DFT results

Compound & Space group & Method & Result \\
\hline
wurtzite magnesium telluride & - & LDA & unit cell volume (Z = 2) 131.7 Å³; volume per atom 32.92 Å³ \\
Al7Ta & Fm-3m & r²SCAN & unit cell volume (32 atoms) 511.7 Å³ \\
CaBa2SeO6 & Fm-3m & PET-OMAD-S (machine-learned potential) & volume of the conventional unit cell 544.9 Å³; number of atoms in the cell 40 \\
Ti2MoHfO8 & Cmm2 & GGA-PBEsol & conventional cell volume (24 atoms) 265.7 Å³; volume per atom 11.07 Å³ \\
RhAgCs2F6 & Fm-3m & LDA+U & unit cell volume 633.8 Å³; number of atoms in the cell 40 \\
Cu2La2Ge2NH & P-4m2 & r²SCAN & unit cell volume (8 atoms) 142.5 Å³ \\
rock-salt YSe & Fm-3m & GGA-PBE & conventional cell volume (8 atoms) 192.1 Å³ \\
Y3SbO7 & Cmcm & r²SCAN & unit cell volume (44 atoms) 582.1 Å³ \\
AsSeI & P21/m & GGA-PBE & volume of the unit cell (6 atoms) 209.0 Å³; volume per atom 34.83 Å³ \\
CdPb2S3 & Cmcm & GGA-PBEsol & unit-cell volume (24 atoms) 573.1 Å³ \\
SnVTa2Se8 & P3m1 & rev-vdW-DF2 & volume of the unit cell 273.9 Å³; number of formula units Z 1 \\
MgZn4S5 & R3m & r²SCAN & unit cell volume (hexagonal axes) 604.8 Å³; number of formula units Z 3; volume per atom 20.16 Å³ \\
InCd2ScO5 & P63/mmc & r²SCAN & conventional cell volume (18 atoms) 260.8 Å³ \\
Ba3PBr3 & P2/m & r²SCAN & cell volume (7 atoms) 287.2 Å³ \\
HgCd2Se3 & Cm & r²SCAN & conventional cell volume (12 atoms) 348.9 Å³ \\
MoZr6Te2 & P-62m & r²SCAN & volume of the conventional unit cell (9 atoms) 198.0 Å³ \\
indium oxide & R3m & GGA-PBEsol & conventional cell volume (hexagonal axes) 201.3 Å³; number of formula units Z 3; volume per atom 13.42 Å³ \\
Al5Cu5GeO12 & Pm & r2SCAN+U+rVV10 & cell volume 460.0 Å³; number of atoms in the cell 46; volume per atom 10.00 Å³ \\
Zr6PtSn & Pm-3 & r²SCAN & unit cell volume (Z = 1) 168.9 Å³ \\
ZrCrY2O6 & P21/c & r²SCAN & conventional cell volume (20 atoms) 247.4 Å³ \\
IrGeP & Pmn21 & HSE06 & unit cell volume 94.14 Å³; number of atoms in the cell 6; volume per atom 15.69 Å³ \\
Na2LiMoO3F3 & R3 & vdW-DF3-opt1 & volume of the unit cell (hexagonal axes, 30 atoms) 364.5 Å³ \\
SrY15Si16 & Cmm2 & r²SCAN & cell volume (Z = 2) 1409 Å³ \\
Pb4SSe2Te & Pmm2 & HSE06 & unit cell volume 243.2 Å³; number of atoms in the cell 8; volume per atom 30.40 Å³ \\
NbTa2Te6 & C2/m & r2SCAN+rVV10 & volume of the unit cell (18 atoms) 493.2 Å³ \\
ordered Ga0.625Al0.375N & P1 & PET-MAD-S 1.6 (machine-learned potential) & conventional cell volume 176.2 Å³; number of atoms in the cell 16; volume per atom 11.02 Å³ \\
TiAlSe & P4/nmm & GGA-PBEsol & unit-cell volume (Z = 2) 102.0 Å³ \\
ZnPd2Ti & P4/mmm & GGA-PBEsol & unit cell volume 58.19 Å³; number of atoms in the cell 4 \\
Ga2Rh2Y & Fmmm & HISS & cell volume (20 atoms) 350.5 Å³ \\
wurtzite boron phosphide & P63mc & rev-vdW-DF2 & unit-cell volume 46.89 Å³; number of formula units Z 2 \\
AlScYLaO6 & I-4 & SevenNet-l3i5 (machine-learned potential) & unit cell volume 237.4 Å³; number of atoms in the cell 20 \\
3C-gallium phosphide & - & PBE+D3 & unit cell volume (8 atoms) 164.9 Å³ \\